Simulation summary

crystal	symmetry	theory	result
Ag4LaCa2Sr	R-3m	DFT (r2SCAN)	energy above the convex hull 28 meV/atom; atomization energy per atom 2.94 eV atom⁻¹; DOS at the Fermi level 0.65 per eV per atom; unrenormalized Sommerfeld coefficient γ0 12.24 mJ/(mol K²); density 5.71 g cm⁻³
Zr2RuAu	P4/mmm	DFT (r2SCAN)	energy above the convex hull 79 meV/atom; atomization energy per atom 5.86 eV atom⁻¹; DOS at the Fermi level 0.77 per eV per atom; unrenormalized Sommerfeld coefficient γ0 7.24 mJ/(mol K²); density 10.69 g cm⁻³; formation energy with SOC -0.598 eV atom⁻¹
Ge2IrTe2Se2	C2/m	r2SCAN+rVV10	energy above the convex hull 99 meV/atom; atomization energy per atom 3.97 eV atom⁻¹; DOS at the Fermi level 0.34 per eV per atom; unrenormalized Sommerfeld coefficient γ0 5.60 mJ/(mol K²); density 7.36 g cm⁻³; formation energy with SOC -0.235 eV atom⁻¹
Ta2BS	P63/mmc	DFT (r2SCAN)	energy above the convex hull 20 meV/atom; atomization energy per atom 7.21 eV atom⁻¹; DOS at the Fermi level 0.28 per eV per atom; unrenormalized Sommerfeld coefficient γ0 2.64 mJ/(mol K²); density 11.98 g cm⁻³; formation energy with SOC -0.941 eV atom⁻¹
PdRh5Mg6	Cmmm	DFT (r2SCAN)	energy above the convex hull 2 meV/atom; atomization energy per atom 3.99 eV atom⁻¹; DOS at the Fermi level 0.45 per eV per atom; unrenormalized Sommerfeld coefficient γ0 12.7 mJ/(mol K²); density 7.14 g cm⁻³
In2Au6Ca	C2/m	DFT (r2SCAN)	energy above the convex hull 74 meV/atom; atomization energy per atom 3.40 eV atom⁻¹; DOS at the Fermi level 0.24 per eV per atom; unrenormalized Sommerfeld coefficient γ0 5.04 mJ/(mol K²); density 13.67 g cm⁻³; formation energy with SOC -0.347 eV atom⁻¹
AuCu3-type ScIn3	Pm-3m	DFT (r2SCAN)	energy above the convex hull 0.0 meV/atom; atomization energy per atom 3.20 eV atom⁻¹; DOS at the Fermi level 0.52 per eV per atom; unrenormalized Sommerfeld coefficient γ0 4.88 mJ/(mol K²); density 7.14 g cm⁻³
MnCr3As4	P2/m	DFT (r2SCAN)	energy above the convex hull 2 meV/atom; atomization energy per atom 3.56 eV atom⁻¹; DOS at the Fermi level 0.25 per eV per atom; unrenormalized Sommerfeld coefficient γ0 4.64 mJ/(mol K²); density 6.17 g cm⁻³